{"compound": "Sm-Au-Hg compound Sm₂Au₂Hg", "space_group": "P4/mbm, no. 127", "method": "r²SCAN+rVV10", "cell volume (10 atoms) [Å³]": 238.1, "volume per atom [Å³]": 23.81}
{"compound": "Ge6SSe3Te2", "space_group": "Cm", "method": "r2SCAN", "cell volume (Z = 2) [Å³]": 597.9}
{"compound": "delafossite CoCuO₂", "space_group": "R3̄m, no. 166", "method": "r2SCAN", "cell volume (hexagonal axes, Z = 3) [Å³]": 117.2}
{"compound": "cesium rubidium chloride (Cs₂RbCl₂)", "space_group": "R3̄m, no. 166", "method": "rev-vdW-DF2", "cell volume (hexagonal axes) [Å³]": 753.6, "number of atoms in the cell": 15}